Calculated properties

ilmenite-type LiNbO3 [R-3] / PBEsol / unit cell volume (hexagonal axes, 30 atoms) 330.6 Å³ / volume per atom 11.02 Å³
tetragonal CoZn₂Sn [P4₂/mnm] / r2SCAN / unit cell volume (Z = 4) 271.5 Å³ / volume per atom 16.97 Å³
rhombohedral LaYAl₂O₆ [R32] / LDA / unit cell volume (hexagonal axes, Z = 3) 305.6 Å³ / volume per atom 10.19 Å³
SnFBr [P21/m] / r2SCAN+rVV10 / unit cell volume 151.6 Å³ / number of formula units Z 2 / volume per atom 25.26 Å³
tetragonal ScZr₁₂In₃ [P4/mmm] / r2SCAN / unit cell volume (Z = 1) 362.1 Å³
trigonal SnSi₃Ge₄ [P3m1] / GFN1-xTB (tight binding) / unit cell volume 194.6 Å³ / number of atoms in the cell 8 / volume per atom 24.32 Å³
tetragonal Mg₄CoIr₃Sn₄ [I-42m] / r2SCAN / unit cell volume (24 atoms) 460.1 Å³
monoclinic HfZr₂S₆ [C2/m] / r2SCAN+D3(BJ) / unit cell volume (18 atoms) 407.0 Å³ / volume per atom 22.61 Å³
Zr2SiGe [P21/m] / PBE / unit cell volume 146.5 Å³ / number of formula units Z 2
monoclinic FeTi₂S₄ [C2/m] / PBE / unit cell volume 217.0 Å³ / number of formula units Z 2
monoclinic CuAgCdSiS₂Te₂ [C2] / r2SCAN / unit cell volume (Z = 2) 398.0 Å³ / volume per atom 24.87 Å³
orthorhombic CoB [Pnma] / r2SCAN / unit cell volume (Z = 4) 60.40 Å³